First-principles data

compound & space group & system & functional & binding energy of one added O atom [eV] & volume that one added O atom takes up [Å³] & change of the cell's net moment with one O atom added [μB] \\
\hline
CaLi$_2$SiO$_4$ & I$\bar{4}$2m, no. 121 & oxygen self-interstitial (O$_{\mathrm{i}}$) & r2SCAN meta-GGA & -1.58 & 11.1 & 0.00 \\